compound  space group  system  method  remark  result
F-43m InP(100) on top of I-42d CdSnP₂(100), coincidence cell 2  -  -  r2SCAN+rVV10  -  smallest atom-to-atom distance between the two slabs 2.49 Å
Cu₂MgSiSe₃S  Cm  -  DFT-r2SCAN  -  electron Fröhlich coupling constant 0.294; polaronic binding energy of a conduction electron 11 meV; electron-polaron mass m_pol 0.20 mₑ; hole Fröhlich coupling constant 0.615; binding energy of the hole polaron 24 meV; m_pol (holes) 0.98 mₑ
(11-20) Sn₃Ge₄C surface  P3m1  4.0-Å-thick slab  DFT-HSE06  -  calculated VBM–CBM gap 0.00 eV
YNbN2O  Ima2  -  DD-r2SCANH  -  calculated VBM–CBM gap 2.10 eV
SnAl₂C  R-3m  -  DFT-PBEsol  -  calculated VBM–CBM gap 0.00 eV
NaRhBr₄  C2/m  -  r2SCAN+rVV10 shifted to the HSE06 gap  -  calculated E_onset − Eg 0.62 eV; E_onset (direct absorption, α = 10/μm) 2.79 eV; linear absorption coefficient (direct transitions, 589 nm) 0.00 per μm; maximum theoretical PV efficiency for a 0.5-micrometer-thick absorber (direct absorption only) 7.8 %
CaCuGeO4·H2O  P21/c  at 300 K  DFT-r2SCAN  -  lattice contribution to the thermal conductivity along a within one grain of size 100 nm 3.6 W/(m K); lattice thermal conductivity κL of an individual 100 nm crystallite along the b axis 3.4 W/(m K); lattice thermal conductivity along the c axis within a single 100 nm grain 3.9 W/(m K)
MgMnCu₄Ga₂  P4/mmm  -  DFT-r2SCAN  -  modulus of elasticity in shear 40.5 GPa; modulus of elasticity 108 GPa; Poisson ratio 0.34; calculated density 7.34 g/cm^3; bulk modulus 113 GPa; AU 6.0
MnTi₂O₅  Cmcm  -  r2SCAN+U shifted to the HSE06 gap  -  refractive index na at 589 nm 2.25; n (E ∥ b, λ = 589 nm) 2.44; nc(589 nm) 2.28
C₂₂H₁₂MnO₈  P-1  -  r2SCAN+rVV10  -  first moment of the normalized manganese partial phonon density of states 181 1/cm; first moment of the normalized hydrogen partial phonon density of states 1666 1/cm; first moment of the normalized carbon partial phonon density of states 894 1/cm; first moment of the normalized oxygen partial phonon density of states 498 1/cm
Ca₂AlTiSi₂O₉F  P1  -  DFT-r2SCAN  -  highest longitudinal piezoelectric constant e 0.28 C m⁻²; maximum d33 over all directions 1.7 pC/N; maximum shear piezoelectric charge constant 2.1 pC/N; magnitude of the piezoelectric charge constant under hydrostatic pressure 1.1 pC/N; longitudinal piezoelectric g constant maximised over direction 13.0 mV m/N; largest squared electromechanical coupling coefficient for thickness vibration 0.3 %
Ge₄Te₃S  P2/c  holes  HSE06 with spin–orbit coupling  -  S at carrier concentration 1e+18 cm⁻³ and T = 600 K 507 μV/K; S at carrier concentration 1e+19 cm⁻³ and T = 600 K 327 μV/K; S at carrier concentration 1e+20 cm⁻³ and T = 600 K 194 μV/K; S at carrier concentration 1e+21 cm⁻³ and T = 600 K 72 μV/K
YSc4In5  P4/mmm  -  DFT-r2SCAN  -  total magnetic moment per atom 0.00 Bohr magnetons per atom
Ca2TiF6  P-31m  -  r2SCAN+U  -  calculated density 3.12 g/cm^3; decomposition energy ΔEd (compound minus competing phases) 143 meV atom⁻¹
PaPd₆Tl  P4/mmm  -  DFT-r2SCAN  -  calculated E_gap with SO coupling 0.00 eV
CaPd₆Sb  P4/mmm  -  DFT-r2SCAN  -  L* 81; a* value 0.00; color parameter b* 3; C*ab 3
BaSrSi  Pnma  -  DFT-r2SCAN  without LO-TO splitting  highest optical phonon frequency at Γ 222 1/cm
C₂H₂CaO₄ (calcium formate)  P4₃2₁2  -  r2SCAN+rVV10 shifted to the HSE06 gap  -  E_onset (direct absorption, α = 1/μm) 6.66 eV; calculated E_onset − Eg 0.17 eV; E_onset (direct absorption, α = 10/μm) 7.09 eV; linear absorption coefficient (direct transitions, 589 nm) 0.00 per μm; maximum theoretical PV efficiency for a 0.5-micrometer-thick absorber (direct absorption only) 0.0 %
VAu₄  I4/m  -  DFT-r2SCAN  -  vanadium 3d density of states at the Fermi energy per eV per vanadium atom 1.14; gold 5d density of states at the Fermi energy per eV per gold atom 0.080
F-43m BeTe(110)/F-43m CdS(110) heterojunction  -  -  r2SCAN+rVV10 with dielectric-dependent hybrid r2SCAN band edges  -  band offset VBM(BeTe) − VBM(CdS) 1.39 eV
(100) MgNi₆In₅ surface  C2/m  6.5-Å-thick slab  SevenNet-l3i5 (machine-learned potential)  -  E_surf 0.81 J/m²
BaLaCuTe₃  Cmcm  -  r2SCAN+rVV10  -  Pugh ratio (K/G) 2.88; longitudinal wave speed cL 3.02 km s⁻¹; transverse speed of sound 1.47 km s⁻¹; mean acoustic wave velocity 1.65 km s⁻¹; Debye characteristic temperature 153 K; κL,min 0.32 W/(m K)
TaW₆Mo₅  Immm  -  DFT-r2SCAN  -  ΔHf -0.04 eV atom⁻¹
BaSr2TiO5  Immm  -  DFT-r2SCAN  -  principal component of the electric field gradient at the barium site 16.7 ×10²¹ V/m²; η of the EFG at Ba 0.08; unsigned quadrupole coupling constant (QCC) of Ba 95.5 MHz; highest nuclear quadrupole resonance frequency of barium 47.8 MHz; principal component of the electric field gradient at the strontium site -6.79 ×10²¹ V/m²; η of the EFG at Sr 0.56
BiNF  R3m  -  r2SCAN+rVV10  -  ΔHf -0.46 eV atom⁻¹
LaY₅P₆  C2/m  -  DFT-r2SCAN  -  C44 71.8 GPa; C55 71.6 GPa; C66 59.4 GPa; C15 -17.0 GPa; C25 16.7 GPa; C35 -0.1 GPa
SrPt4Bi  F-43m  -  DFT-r2SCAN  -  ε″ (interband, 0.5 eV) 29; ε″ (interband, 0.75 eV) 86; ε″ (interband, 1 eV) 78; ε″ (interband, 1.25 eV) 36; ε″ (interband, 1.5 eV) 26; ε″ (interband, 2 eV) 16
Sc5Si3 on Ge(111)  -  -  DFT-r2SCAN  -  interface energy -0.02 J/m²
Au₃GaSe₄  I-42m  -  PET-OMat-S (machine-learned potential)  -  ΔHf -0.14 eV atom⁻¹
Y3ZrP4  Cmmm  -  DFT-r2SCAN  -  mean atomic volume 21.6 Å^3/atom
MnAl (manganese aluminum)  Pm-3m  (111)-plane biaxial strain: +2%, cell clamped out of plane  SevenNet-l3i5 (machine-learned potential)  -  strain energy 7.954 meV atom⁻¹; direction-averaged in-plane stress σip (positive for tension) 4.639 GPa
2H-niobium disulfide  -  -  r2SCAN+rVV10  elastically unstable  C11 145 GPa; C12 35.6 GPa; C13 6.5 GPa; C33 40.9 GPa; C44 -7.3 GPa